Formula  Symmetry  Case  Method  Average Mössbauer isomer shift (IS) referenced to iridium metal [mm/s]
AcCuIrO5  P-1  193Ir Mössbauer spectrum  DFT (r2SCAN)  -0.05
orthorhombic CoIr$_{6}$Ga$_{5}$  No. 71  iridium-193 Mössbauer spectra  DFT (r2SCAN)  -1.13
tetragonal Sc$_{5}$NiIr$_{4}$  No. 123  iridium-193 Mössbauer spectra  DFT (r2SCAN)  1.23
WRuIr2  Ama2  193Ir Mössbauer spectrum  DFT (r2SCAN)  0.72
tetragonal La$_{2}$NbIr$_{3}$Ge$_{4}$  No. 115  iridium-193 Mössbauer spectra  DFT (r2SCAN)  0.40
tetragonal Y$_{2}$Ir$_{3}$AuSi$_{4}$  No. 115  iridium-193 Mössbauer spectra  DFT (r2SCAN)  0.78
tetragonal V$_{4}$RuIr$_{5}$  No. 123  iridium-193 Mössbauer spectra  DFT (r2SCAN)  1.26
Ca2MgIr2Sn3  Cm  193Ir Mössbauer spectrum  DFT (r2SCAN)  0.19
rhombohedral Mg$_{2}$Zr$_{2}$Ir$_{3}$  No. 166  iridium-193 Mössbauer spectra  DFT (r2SCAN)  1.23
hexagonal HfIr$_{6}$Si$_{4}$  No. 187  iridium-193 Mössbauer spectra  DFT (r2SCAN)  -0.50
rhombohedral ScHf$_{2}$Ir$_{4}$Zn  No. 166  iridium-193 Mössbauer spectra  DFT (r2SCAN)  0.67
tetragonal Ti$_{4}$Ir$_{5}$In  No. 123  iridium-193 Mössbauer spectra  DFT (r2SCAN)  0.93
TbIrIn  P-62m  193Ir Mössbauer spectrum  DFT (r2SCAN)  1.08